First-principles data

Q: What does PBEsol+SOC give for bismuth-IV?
A: The ħω_ph at 50% of cumulative ρ(77 K) is 3.6 meV.

Task: estimate the r2SCAN meta-GGA result for Nb5Ge3B (P63/mcm, No. 193).
Answer: ħω_ph at 50% of cumulative ρ(77 K) 18 meV

Q: What does PBEsol+SOC give for the scandium iridium zinc germanide Sc3IrZn3Ge2 (P-62m, No. 189)?
A: The ħω_ph at 50% of cumulative ρ(77 K) is 9.9 meV.

Task: estimate the r2SCAN meta-GGA result for LaRh2Zn4 (P42/mnm).
Answer: ħω_ph at 50% of cumulative ρ(77 K) 8.8 meV